DFT results

| Compound | Symmetry | System | Theory | m_e* [m0] |
|---|---|---|---|---|
| C15H17AuBrN5 | P-1, triclinic | - | r²SCAN+rVV10 | 2.10 |
| Tl2Cu3RuF12 | C2/m | - | r2SCAN | 5.00 |
| orthorhombic langbeinite-type dithallium dicadmium sulfate | - | - | r2SCAN | 3.40 |
| CaPbTeO6 | P312, trigonal | - | r2SCAN | 0.44 |
| Lu2(SO4)3 | R-3c, rhombohedral | - | r2SCAN | 0.58 |
| rock-salt CsF | Fm-3m | +2.25% biaxial strain in the (001) plane | vdW-DF2 | 0.41 |
| Ba2AuAs (barium gold arsenide) | R-3m, rhombohedral | - | AM05 | 0.25 |
| CsRbCa2P2 (cesium rubidium calcium phosphide) | P4mm, tetragonal | - | r²SCAN+rVV10 | 0.34 |